Calculated properties

We ran DFT (r2SCAN) on LaCr2C2 (I4/mmm) and found that its magnitude of the Cr quadrupole coupling constant is 10.7 MHz, its highest NQR transition frequency for Cr is 5.37 MHz, its zz component of the C electric-field-gradient tensor in its principal axis system is 1.15 ×10²¹ V/m² and its asymmetry parameter of the electric field gradient at C is 0.00.